Computed values

crystal; space group; functional; remark; highest phonon frequency [cm-1]
Ba2Cu3ErO6; P4/mmm, tetragonal; r2SCAN; may be too low, without LO-TO splitting; 641